GGA-PBEsol gives monoclinic PbMgSSe (C2/m, #12) a conventional cell volume of 366.0 Å³, a number of formula units Z of 4 and a volume per atom of 22.88 Å³.

GGA-PBE gives PbCl2-type ThS2 (Pnma) a conventional cell volume (Z = 4) of 270.7 Å³.